DFT results

With HSE06 hybrid DFT, we obtain for the point defect N_i in amorphous Sc–O (40 at.% Sc and 60 at.% O) (remark: this method failed its lab check; a learned potential made the glass) a σ of ε(+1/-3) − E_VBM over sites of 0.09 eV.

Calculations on the point defect C_O in amorphous Zr–Al–O (18.2 at.% Zr, 18.2 at.% Al and 63.6 at.% O) with HSE06 hybrid DFT (remark: this method failed its lab check; a learned potential made the glass) yield a σ of ε(+2/+1) − E_VBM over sites of 0.41 eV, a σ of ε(+1/0) − E_VBM over sites of 0.38 eV, a σ of ε(0/-1) − E_VBM over sites of 0.57 eV, a σ of ε(-1/-2) − E_VBM over sites of 0.55 eV, a σ of ε(+2/0) − E_VBM over sites of 0.37 eV and a σ of ε(+1/-1) − E_VBM over sites of 0.25 eV.

With HSE06 hybrid DFT, we obtain for the point defect Ni_i in amorphous Y–O (40 at.% Y and 60 at.% O) (remark: this method failed its lab check; a learned potential made the glass) a σ of ε(+3/+2) − E_VBM over sites of 0.27 eV, a σ of ε(+2/+1) − E_VBM over sites of 0.35 eV and a σ of ε(+1/0) − E_VBM over sites of 0.14 eV.

With HSE06 hybrid DFT, we obtain for electrons trapped by the film itself in amorphous Ta–O (28.6 at.% Ta and 71.4 at.% O) (remark: this method failed its lab check; a learned potential made the glass) a σ of ε(0/-1) − E_VBM over sites of 0.14 eV, a σ of ε(-1/-2) − E_VBM over sites of 0.18 eV and a σ of ε(0/-2) − E_VBM over sites of 0.11 eV.

With HSE06 hybrid DFT, we obtain for Se on N's site in amorphous Si2N2O (remark: this method failed its lab check in oxides; a learned potential made the glass) a σ of ε(+1/0) − E_VBM over sites of 0.63 eV, a σ of ε(0/-1) − E_VBM over sites of 1.19 eV and a σ of ε(+1/-1) − E_VBM over sites of 0.87 eV.

Calculations on the point defect Ni_i in amorphous In–Ga–Zn–O (14.3 at.% In, 14.3 at.% Ga, 14.3 at.% Zn and 57.1 at.% O) with HSE06 hybrid DFT (remark: this method failed its lab check; a learned potential made the glass) yield a σ of ε(+3/+2) − E_VBM over sites of 0.28 eV.

With HSE06 hybrid DFT, we obtain for the point defect Ga_Si in amorphous silicon-nitrogen (42.9 at.% Si and 57.1 at.% N) (remark: this method failed its lab check in oxides; a learned potential made the glass; the carrier often lies away from the defect) a σ of ε(0/-1) − E_VBM over sites of 0.20 eV, a σ of ε(-1/-2) − E_VBM over sites of 0.35 eV, a σ of ε(-2/-3) − E_VBM over sites of 0.55 eV and a σ of ε(-1/-3) − E_VBM over sites of 0.38 eV.

Calculations on the point defect Ag_i in amorphous Sr–Ti–O (20 at.% Sr, 20 at.% Ti and 60 at.% O) with HSE06 hybrid DFT (remark: this method failed its lab check; a learned potential made the glass) yield a σ of ε(+2/+1) − E_VBM over sites of 0.27 eV, a σ of ε(+1/0) − E_VBM over sites of 0.24 eV, a σ of ε(0/-1) − E_VBM over sites of 0.33 eV and a σ of ε(+1/-1) − E_VBM over sites of 0.22 eV.